DFT results

formula; space group; theory; remark; result
V6In4ZnPbO24; C2/m; r2SCAN+U; -; "unit cell volume 968.4 Å³; number of atoms in the cell 72"
Rh31Zn; Pm-3m; r2SCAN meta-GGA; -; "unit cell volume 439.0 Å³; number of formula units Z 1"
Hf2TiRu3Fe3Ge3; Imm2; r2SCAN meta-GGA; -; "unit cell volume 329.5 Å³; number of atoms in the cell 24; volume per atom 13.73 Å³"
CeLiFr2Cl6; Fm-3m; r2SCAN+U; -; "unit cell volume 1243 Å³; number of atoms in the cell 40; volume per atom 31.08 Å³"
Au2Sb; P63/mmc; r2SCAN meta-GGA; -; "unit cell volume 131.4 Å³; number of atoms in the cell 6; volume per atom 21.91 Å³"
MgCu6O8; Fm-3m; r2SCAN meta-GGA; -; unit cell volume (Z = 4) 729.0 Å³
CsC2O2; C2/m; DFT (PBEsol); -; "unit cell volume 373.0 Å³; number of atoms in the cell 20"
Rb; I4/mmm; PET-OMat-S (machine-learned potential); doubtful; "unit cell volume 180.4 Å³; number of atoms in the cell 2; volume per atom 90.20 Å³"
ilmenite BiAgO3; -; DFT (PBEsol); -; "unit cell volume (hexagonal axes) 432.3 Å³; number of atoms in the cell 30; volume per atom 14.41 Å³"
CuLuP2Se6; P-31c; PET-OMAD-S+D3(BJ) (machine-learned potential); -; "unit cell volume (20 atoms) 425.4 Å³; volume per atom 21.27 Å³"
C12H12Cl4N2O2U; P-1; r2SCAN+rVV10; -; "unit cell volume 406.2 Å³; number of formula units Z 1; volume per atom 12.31 Å³"
In2TeO6; P321; r2SCAN+rVV10; -; "unit cell volume 331.0 Å³; number of formula units Z 3"
Cu4NiCo; P2/m; EAM (force field); -; "unit cell volume (6 atoms) 69.34 Å³; volume per atom 11.56 Å³"
Y2WMoSi2C; Cm; r2SCAN meta-GGA; -; unit cell volume (14 atoms) 246.1 Å³
Zn3SeO6; R3; r2SCAN meta-GGA; -; "unit cell volume (hexagonal axes) 300.3 Å³; number of atoms in the cell 30; volume per atom 10.01 Å³"
rock-salt SrO; Fm-3m; PET-OMAD-S (machine-learned potential); -; unit cell volume (8 atoms) 134.5 Å³
ZnHgPb2Te4; Pmm2; DFT (PBEsol); -; "unit cell volume 303.0 Å³; number of formula units Z 1; volume per atom 37.87 Å³"
In3ScSr2O8; Pmn21; r2SCAN meta-GGA; -; "unit cell volume 366.5 Å³; number of atoms in the cell 28; volume per atom 13.09 Å³"
Sc3Pb; P63/mmc; r2SCAN+rVV10; -; "unit cell volume 186.0 Å³; number of atoms in the cell 8; volume per atom 23.25 Å³"
AlGa2N3; Imm2; r2SCAN meta-GGA; -; unit cell volume (12 atoms) 132.6 Å³
GaAs; P42/mnm; r2SCAN meta-GGA; -; "unit cell volume 192.1 Å³; number of atoms in the cell 8"
Mo2TcO8; C2/m; r2SCAN+U; -; "unit cell volume (Z = 2) 317.7 Å³; volume per atom 14.44 Å³"
In3AsSb2; P3m1; DFT (PBEsol); -; "unit cell volume 194.7 Å³; number of formula units Z 1; volume per atom 32.45 Å³"
ZnMgNaBO3Br2; R3; SevenNet-l3i5 (machine-learned potential); -; "unit cell volume (hexagonal axes) 593.1 Å³; number of formula units Z 3"
SnZnCuIr; I-4m2; PET-OMAD-S (machine-learned potential); -; unit cell volume (Z = 2) 117.7 Å³
SnZnK2SeTe3; Cm; HSE06 hybrid DFT; -; "unit cell volume 571.2 Å³; number of formula units Z 2; volume per atom 35.70 Å³"
In5Ga2P7; R3m; r2SCAN+D4; -; "unit cell volume (hexagonal axes) 1005 Å³; number of atoms in the cell 42"
NiRhAs; F-43m; r2SCAN meta-GGA; -; "unit cell volume (12 atoms) 172.9 Å³; volume per atom 14.40 Å³"
Mn4Co5Si4; P-43m; r2SCAN meta-GGA; -; "unit cell volume 163.7 Å³; number of atoms in the cell 13"
InYN2; R-3m; PET-MAD-S 1.6 (machine-learned potential); -; "unit cell volume (hexagonal axes, Z = 3) 161.9 Å³; volume per atom 13.49 Å³"
CrB-type PdZr; -; PET-OMat-S (machine-learned potential); -; "unit cell volume 152.5 Å³; number of atoms in the cell 8"
CsCl-type GaIr; -; r2SCAN meta-GGA; -; "unit cell volume 27.79 Å³; number of formula units Z 1"